{"formula": "SrPd12P6", "sg": "R-3m", "xc": "DFT (r2SCAN)", "ρλ product along the least favorable axis [×10⁻¹⁶ Ω m²]": 31.0}
{"formula": "trigonal ordered In0.25Al0.75P", "sg": "P3m1", "xc": "DFT (r2SCAN)", "theoretical minimum direct band gap [eV]": 2.165}